PBE+U run on SrMn4InO7 [Cmc21] finished: net magnetisation = 0.48 μB per formula unit
DFT (LDA) run on IrPtCo6Ni2 [Pm] (remark: another spin order may be lower) finished: magnetic moment = 11.82 μB/formula unit
DFT-r2SCAN run on UMnIrSn [F-43m] finished: magnetic moment per formula unit = 1.9 μB
DFT (LDA) run on Cr2TiNbHf2N6 [C2] (remark: another spin order may be lower) finished: total magnetic moment per formula unit = 3.90 Bohr magnetons
PW91 run on CoPdGe [P3m1] (remark: another spin order may be lower) finished: total magnetic moment = 1.01 μB per formula unit
LDA (VWN) run on VPt2Ge [I4/mmm] (remark: not the ground state) finished: magnetic moment = 1.03 μB per formula unit
DFT-PBEsol run on Pr2Ru3Ge5 [P4/mnc] (remark: 4f moments left out) finished: magnetic moment = 0.00 μB/formula unit
r2SCAN+rVV10 run on Y3As2Te [P-3m1] finished: magnetic moment = 0.00 μB/formula unit
DFT-r2SCAN run on 2H delafossite AuAlO2 finished: net magnetic moment = 0.00 μB/formula unit
DFT-PBE run on CuAlCr4S8 [F-43m] (remark: other calculations of this phase find no net moment) finished: total magnetic moment = 11.99 μB/formula unit
DFT-r2SCAN run on Sr4Bi3 [I-43d] finished: magnetic moment = 0.00 μB/formula unit
vdW-DF-cx run on triiron aluminide [Fm-3m] finished: net moment = 5.80 μB/formula unit
r2SCAN+rVV10 run on LiAl5Sb5I [Pmn21] finished: magnetic moment per formula unit = 0.00 μB
DFT-r2SCAN run on Fe2Al3Si3 [P2_1/c] finished: total spin moment per formula unit = 0.00 μB
rev-vdW-DF2 run on TiReS4 [P-3m1] finished: total spin moment = 0.30 μB per formula unit
DFT-r2SCAN run on BaSr3Sb2O [I4mm] finished: total magnetic moment per formula unit = 0.00 μB
r2SCAN+rVV10 run on KRhAs [P4/nmm] finished: net moment = 0.00 μB/formula unit
MGGAC run on HfMo2CrN4 [P3m1] (remark: another spin order may be lower) finished: magnetic moment = 2.69 μB per formula unit
r2SCAN+rVV10 run on CsTlO2 [P63/mmc] finished: total spin moment per formula unit = 0.00 μB
BLYP run on tetragonal potassium dioxide finished: magnetic moment = 1.00 μB/formula unit
r2SCAN+rVV10 run on TaFe2As3 [P6_3/mcm] finished: net magnetic moment = 0.00 μB/formula unit
r2SCAN+SOC run on HfTiZr4Ga4 [P4/m] (remark: doubtful) finished: total magnetic moment = 0.18 μB/formula unit
r2SCAN+rVV10 run on Ta3In [P4/nmm] finished: net magnetic moment = 0.00 μB/formula unit
DFT-HSE06 run on K2MoOF5 [I4mm] (remark: another spin order may be lower) finished: magnetic moment = 1.00 μB per formula unit
r2SCAN+rVV10 run on SnSbTe [P4/nmm] finished: magnetic moment = 0.00 μB per formula unit
DFT-r2SCAN run on MgZnCl4 [I-4] finished: total magnetic moment per formula unit = 0.00 μB
rev-vdW-DF2 run on ZnIBr [Pmmn] finished: total spin moment = 0.00 μB per formula unit
DFT-PBE run on LaZrBi [P4/nmm] finished: magnetic moment = 0.28 μB/formula unit
DFT-PBE run on Mn4Pt2C [Fd-3m] (remark: another spin order may be lower) finished: total spin moment = 13.0 μB per formula unit
OFR2 run on FeCoGe4 [Cmmm] finished: total magnetic moment = 1.00 μB per formula unit
DFT-r2SCAN run on Rb2OsO4 [P6_3/mcm] finished: total magnetic moment = 0.00 μB per formula unit
HSE06+D3 run on AlSeBr [Pnnm] finished: magnetic moment = 0.00 μB/formula unit